Calculated properties

Calculations on amorphous Si₀.₇₁P₀.₁₅Zr₀.₁₄O₂.₀₇₅ with r2SCAN+rVV10 (remark: a learned potential made the glass) yield a lattice vibrational entropy at room temperature of 1.80 k_B per atom and a zero-point vibrational energy (ZPVE) of 100 meV per atom.
With r2SCAN+rVV10, we obtain for amorphous Ge₇S₇Sb₃₀Se₅₆ (remark: a learned potential made the glass) a lattice vibrational entropy at room temperature of 5.14 k_B per atom and a zero-point vibrational energy (ZPVE) of 24.6 meV per atom.
Calculations on amorphous Si₀.₆₅Y₀.₂₄Al₀.₁₁O₁.₈₂₅ with r2SCAN+rVV10 (remark: a learned potential made the glass) yield a lattice vibrational entropy at room temperature of 1.90 k_B per atom and a zero-point vibrational energy (ZPVE) of 93.6 meV per atom.
With r2SCAN+rVV10, we obtain for amorphous SiBOxNy (Si:B = 69:31, O:N = 66:34) (remark: a learned potential made the glass; the cells have voids) a lattice vibrational entropy at room temperature of 1.46 k_B per atom and a zero-point vibrational energy (ZPVE) of 115 meV per atom.